r2SCAN+rVV10 run on BaSiZn2 [R-3m, #166], in the unit cell of BaCu2Si finished: density of states within about 0.2 eV of the Fermi level = 0.514 states/eV per atom, mean Fermi velocity = 5.297 10⁵ m/s
rev-vdW-DF2 run on PtSn4 [Ccce, #68] finished: density of states within about 0.2 eV of the Fermi level = 0.314 states/eV per atom
HSE run on Ca2MgAg3 [P-3m1], (10-10) surface, 4.3 Å film finished: density of states within about 0.2 eV of the Fermi level = 0.369 states/eV per atom
AM05 run on CSi6Sn3 [Imm2, #44], (001) in-plane biaxial strain of +1% finished: density of states within about 0.2 eV of the Fermi level = 0.134 states/eV per atom
HSE run on AlAu5Hf [P4/mmm, #123] finished: density of states within about 0.2 eV of the Fermi level = 0.399 states/eV per atom
LDA (VWN) run on germanium (Ge) [R-3m, #166] finished: density of states within about 0.2 eV of the Fermi level = 0.469 states/eV per atom, mean Fermi velocity = 14.13 10⁵ m/s
MS-B86bl run on ordered Hf0.5Ti0.5Al2 [F-43m, #216] finished: density of states within about 0.2 eV of the Fermi level = 0.362 states/eV per atom
LDA run on CCuS2W2 [P3m1, #156] finished: density of states within about 0.2 eV of the Fermi level = 0.544 states/eV per atom
MGGAC run on CuIrSc2 [Fm-3m, #225], (110) in-plane biaxial strain of +0.8% finished: density of states within about 0.2 eV of the Fermi level = 0.532 states/eV per atom, mean Fermi velocity = 5.006 10⁵ m/s
r²SCAN run on AuGa2InLa [Imm2, #44] finished: density of states within about 0.2 eV of the Fermi level = 0.268 states/eV per atom, Drude plasma energy (mean over directions) = 4.032 eV, resistivity times mean free path, ρλ (mean over directions) = 23.34 10⁻¹⁶ Ω m²
GGA-PBEsol run on OP2Zr2 [C2/m, #12] finished: density of states within about 0.2 eV of the Fermi level = 0.176 states/eV per atom, shear modulus (Hill average) = 55.42 GPa, Young's modulus (Hill average) = 138.4 GPa, Poisson's ratio (Hill average) = 0.249, longitudinal speed of sound in a polycrystal = 5.887 km/s, transverse speed of sound in a polycrystal = 3.405 km/s
vdW-DF-cx run on BiPtTe [Pmn2_1, #31], in the unit cell of PtSbTe finished: density of states within about 0.2 eV of the Fermi level = 0.502 states/eV per atom
TM run on Bi2Ga2S5 [P-3m1, #164] finished: density of states within about 0.2 eV of the Fermi level = 0.164 states/eV per atom
AM05 run on PtCu3 [Pm-3m], (111) surface, 6.4 Å film (remark: doubtful) finished: density of states within about 0.2 eV of the Fermi level = 0.319 states/eV per atom
OFR2 run on ordered Mg3Al0.5Ga0.5 [P4/mmm, #123] finished: density of states within about 0.2 eV of the Fermi level = 0.413 states/eV per atom
r2SCAN+rVV10 run on Co3Nb2Ru [R-3m, #166] finished: density of states within about 0.2 eV of the Fermi level = 1.431 states/eV per atom